Calculations on the (001) surface of Li5Ni4GaTi2O12 [C2] with r2SCAN meta-GGA yield a specific surface energy of 1.86 J m⁻².